PET-OMat-S (machine-learned potential) gives tetragonal LaZn<sub>2</sub>P<sub>2</sub> (space group I4/mmm) (using the LaCu<sub>2</sub>P<sub>2</sub> cell parameters) a softest optical mode frequency at q = 0 (negative if unstable) of 111.2 cm⁻¹.
DFT (r2SCAN) predicts that monoclinic potassium yttrium tungstate (KYW<sub>2</sub>O<sub>8</sub>) (space group C2/c) (absolute temperature 600 K) has an ω at 50% κ<sub>ph</sub> accumulation (100 nm grains) of 65 cm⁻¹ and an ω at 90% κ<sub>ph</sub> accumulation (100 nm grains) of 622 cm⁻¹.
r2SCAN with HSE06 band edges predicts that antisite calcium on the germanium sublattice (Ca<sub>Ge</sub>) in tetragonal calcium metagermanate (CaGeO<sub>3</sub>) (space group I4<sub>1</sub>/a) (on the 4b lattice site at 0, 0.25, 0.62) (remark: further charges may be stable) has a zero-phonon line for electron capture in charge state -1 of 2.88 eV, a relaxation energy for electron capture in charge state -1 of 1.44 eV, a ⟨ħω⟩ (e⁻ capture, initial q = -1) of 57 meV, a lower bound on the Huang–Rhys factor S for electron capture in charge state -1 of 25.3, a classical NMP barrier (e⁻ capture, initial charge state -1) of 0.36 eV and a vertical emission energy for radiative electron capture by the -1 state of 1.44 eV.
r2SCAN+rVV10 predicts that Fd-3m C(100) on Pna2<sub>1</sub> ZnSiN<sub>2</sub>(100), coincidence cell 2 has a work of separation W<sub>sep</sub> of 3.34 J m⁻², a d<sub>min</sub> (film–substrate) of 1.49 Å and an interfacial dipole of 1.22 eV.
DFT (r2SCAN) predicts that hexagonal Nb<sub>4</sub>GeB<sub>2</sub>As (space group P-6m2) has a compression modulus of 191 GPa.
r2SCAN+rVV10 gives triclinic C<sub>14</sub>H<sub>28</sub>CoN<sub>2</sub>O<sub>16</sub>P<sub>4</sub> (space group P-1) a hull distance of 74 meV atom⁻¹, a crystal binding energy relative to isolated atoms of 4.68 eV atom⁻¹ and a ρ of 1.84 g cm⁻³.
HSEsol gives SbBSe (space group R-3m) a near-Fermi-level density of states (DOS, window half-width ≈ 0.2 eV) of 0.106 states/eV per atom.
DFT (r2SCAN) gives tetragonal MgIr<sub>2</sub>Ga<sub>2</sub> (space group P4/mbm) an E<sub>form</sub> of -0.5 eV atom⁻¹.
r2SCAN shifted to the HSE06 gap gives Mg2SnO4 (space group Pbam) a long-wavelength limit of the optical refractive index n<sub>∞</sub> of 1.78, an electronic part of the relative permittivity (ε<sub>el</sub>) of 3.17, a refractive index at 589 nm of 1.80, a long-wavelength refractive-index anisotropy of 0.042, an optical anisotropy Δn (589 nm) of 0.047 and an Abbe coefficient of 47.
r2SCAN+rVV10 gives 2H-molybdenum diselenide (absolute temperature 600 K) a median v<sub>g</sub> (heat carriers, lowest-κ direction) of 1.3 km/s and a median lifetime of the phonons responsible for heat conduction along the hardest heat-flow direction of 46 ps.
r2SCAN shifted to the HSE06 gap gives tetragonal TiFe<sub>4</sub>Si<sub>3</sub> (space group P4/mmm) a long-wavelength limit of the optical refractive index n<sub>∞</sub> of 4.79, an electronic part of the relative permittivity (ε<sub>el</sub>) of 22.9, a refractive index at 589 nm of 4.99, a long-wavelength refractive-index anisotropy of 0.390, an optical anisotropy Δn (589 nm) of 1.455 and a direct optical absorption onset E<sub>onset</sub> at 1 μm⁻¹ of 1.13 eV.
r2SCAN+rVV10 predicts that monoclinic K<sub>3</sub>BP<sub>2</sub> (space group C2/c) (remark: without LO-TO splitting) has a maximum zone-center phonon frequency (no LO-TO splitting) of 1140 cm⁻¹.
PBEsol+DMFT gives tetragonal MgNiSi (space group I4/mmm) a largest lasting magnetic moment of any d shell in the paramagnetic regime of 0.065 Bohr magnetons and a max. d-shell μ<sub>inst</sub> of 0.917 Bohr magnetons.
hybrid DFT (HSE06) gives CaNi(AsO4)(OH) (space group P212121) a largest magnitude of the magnetisation integrated over one Ni-centred atomic sphere of 1.70 Bohr magnetons.
r2SCAN+U gives Cs3Rb2NpF9 (space group P-3m1) a hull distance of 56 meV atom⁻¹ and a ρ of 4.26 g cm⁻³.
DFT (r2SCAN) gives Mg16PdAl12 (space group Cm) a mean Bader atomic volume of magnesium of 7.9 Å^3, a mean Bader atomic volume of palladium of 37.4 Å^3 and a mean Bader atomic volume of aluminum of 33.0 Å^3.
r2SCAN+rVV10 with HSE06 band edges predicts that Pt(001)/SnO<sub>2</sub>(100) (rutile type) has a barrier height Φ<sub>Bn</sub> of 0.0640 eV.
DFT (r2SCAN) gives tetragonal RhPdCu (space group P4/nmm) a lightness (L*) of 87, a CIE 1976 a* coordinate of 0.00, a CIE b* of 2 and a C* value in CIELAB color space of 3.
MACE-MPA-0 (machine-learned potential) gives tetragonal AgRuNi<sub>2</sub>C (space group P4/mmm) an elastic stiffness c44 of 47.09 GPa, a ν<sub>H</sub> of 0.334, a polycrystalline longitudinal elastic wave velocity v<sub>l</sub> of 5.403 km/s, an aggregate shear-wave velocity V<sub>S</sub> of 2.698 km/s and an elastic Debye temperature θ<sub>D</sub> of 393.7 K.
r2SCAN with HSE06 band edges gives a missing silver atom (v<sub>Ag</sub>) in rhombohedral silver bismuth sulfide (AgBiS<sub>2</sub>) (space group R-3m) (at the allowed chemical potentials that minimize its formation energy) a formation energy at the VBM for charge state 0 of 0.43 eV and a formation energy at the VBM for charge state -1 of 0.43 eV.
DFT (r2SCAN) predicts that tetragonal Y<sub>2</sub>RhIn (space group P4/mmm) has a distance between the nearest yttrium and rhodium atoms of 2.96 Å and a distance between the nearest yttrium and indium atoms of 3.31 Å.
DFT (r2SCAN) predicts that the (11-1) surface of monoclinic CaMnZnP<sub>2</sub> (space group P2<sub>1</sub>/m) has a surface energy σ of 0.6 J m⁻².
DFT (r2SCAN) gives Si(111) covered by Y<sub>3</sub>Si<sub>5</sub>, with Sn segregated at the interface an energy per unit interface area of 0.30 J m⁻².
DFT (r2SCAN) gives tetragonal Cu<sub>2</sub>AuSiSe<sub>4</sub> (space group I-42m) (remark: metallic, and in good metals electrons carry most of the heat) a ratio of bulk modulus to shear modulus of 3.39, a longitudinal wave speed c<sub>L</sub> of 3.98 km/s, a transverse acoustic velocity of 1.83 km/s, an average sound speed v<sub>avg</sub> of 2.06 km/s, a Debye temperature θ<sub>D</sub> of 220 K and a minimum lattice contribution to the thermal conductivity of 0.55 W/(m K).